Calculations on YSc3O6 (R-3, #148) with r²SCAN0 yield a calculated direct band gap of 7.117 eV and a median of the optical transition energies of 11.05 eV. With r2SCAN meta-GGA, we obtain for Ag2MgGeS4 (Pmn21) (at 300 K) a wavenumber below which vibrational modes carry 50% of the heat current of 27 1/cm and a wavenumber below which vibrational modes carry 90% of the heat current of 122 1/cm. With DD-RSH-CAM, we obtain for Be_{B} in Ba2(BO3)Br (P-3m1, #164) (remark: further charges may be stable) a (0/−) acceptor level above the valence band of 2.47 eV and a (0/−) acceptor level below the conduction band of 4.41 eV. With r²SCAN+U+rVV10, we obtain for TiBr2 (P-3m1, #164) a bulk/shear modulus ratio of 1.82, a vl of 2.87 km/s, a vt of 1.62 km/s, an average elastic wave velocity vm of 1.80 km/s, a Debye temperature of 178 K and a κ_min of 0.38 W m-1 K-1. Calculations on K2Ca2OsO6 (C2/m) with r2SCAN meta-GGA yield a calculated Eg^dir of 0.32 eV and a calculated fundamental gap including spin–orbit effects of 0.25 eV. Calculations on Rb2LiNp3S8 (P1) with r²SCAN+rVV10 yield an energy above hull (E_hull) of 89 meV per atom, an E_coh of 4.69 eV per atom, a density of 4.50 g/cc and a formation energy with SOC of -1.648 eV per atom. Calculations on V_{Se} in Al2TeSe2 (I4_1md, #109) with r²SCAN+rVV10 with HSE06 band edges yield a ZPL energy for hole capture by the -1 charge state of 2.02 eV, a Franck-Condon shift dFC for capture of a hole by a center of charge -1 of 0.50 eV, an average phonon energy for hole capture in charge state -1 of 31 meV, a lower limit on the Huang–Rhys factor for hole capture by a center of charge -1 of 16.3, a classical nonradiative hole-trapping barrier (defect charge -1 before capture) of 1.16 eV and a PL peak position for radiative hole capture by the -1 charge state of 1.52 eV. Calculations on C2/m AlNbO4(20-1) on P31c Si3N4(10-10) with r²SCAN+rVV10 yield an ideal work of separation of 2.30 J m-2, a minimum distance across the interface d_min of 1.59 angstrom and an interfacial dipole energy of -0.79 eV. With r2SCAN meta-GGA, we obtain for La4In5 (P63/mcm) an unscreened Drude plasma energy of 2.39 eV, a lowest unscreened intraband plasma energy over electric-field directions of 2.09 eV, a ħω of the lowest plasmon of 11.67 eV, a −ε1/ε2 at 633 nm of 0.51, a solar energy absorption of an opaque layer of 36 % and a visible transmittance T_vis at a film thickness of 10 nm of 27 %. Calculations on CaBiAlO4 (Cmcm, #63) with r2SCAN meta-GGA yield a calculated direct band gap with SOC of 2.23 eV. With r²SCAN, from the optical spectrum, we obtain for PdAu3S8 (P2/m, #10) a plasma frequency ωp of the free electrons of 4.48 eV. Calculations on FePd4Au3 (P4/mmm) with r2SCAN meta-GGA (remark: metallic, and in good metals electrons carry most of the heat) yield a bulk/shear modulus ratio of 3.78, a vl of 4.03 km/s, a vt of 1.78 km/s, an average elastic wave velocity vm of 2.01 km/s, a Debye temperature of 240 K and a κ_min of 0.68 W m-1 K-1.